First-principles data

DFT (r2SCAN) gives CeAu2Si2 (cerium gold silicide) in I4/mmm, No. 139 a nearest neighbours (Si–Si) of 2.33 Å, a nearest neighbours (Au–Si) of 2.57 Å and a nearest neighbours (Ce–Si) of 3.28 Å.